DFT results

Free holes in β-HfMo2O8 was studied in HSE06+SOC, where its Seebeck coefficient at 900 K and a carrier concentration of 1e+18 cm⁻³ equals 845 uV/K, its Seebeck coefficient at 900 K and a carrier concentration of 1e+19 cm⁻³ equals 647 uV/K, its Seebeck coefficient at 900 K and a carrier concentration of 1e+20 cm⁻³ equals 448 uV/K and its Seebeck coefficient at 900 K and a carrier concentration of 1e+21 cm⁻³ equals 251 uV/K.

Within r²SCAN+SOC, holes in ZnGaAlTe4 (space group I-4) is found to have a Seebeck coefficient at 900 K and a carrier concentration of 1e+18 cm⁻³ of 642 uV/K, a Seebeck coefficient at 900 K and a carrier concentration of 1e+19 cm⁻³ of 445 uV/K, a Seebeck coefficient at 900 K and a carrier concentration of 1e+20 cm⁻³ of 254 uV/K and a Seebeck coefficient at 900 K and a carrier concentration of 1e+21 cm⁻³ of 103 uV/K.